Simulation summary

r2SCAN predicts that monoclinic Sr₅Ag₂F₁₂ [C2/m] (remark: has imaginary modes) has a most negative vibrational frequency of the lattice of -64 cm⁻¹, a highest phonon frequency ω_max of 415 cm⁻¹ and a highest zone-center longitudinal optical phonon frequency of 415 cm⁻¹.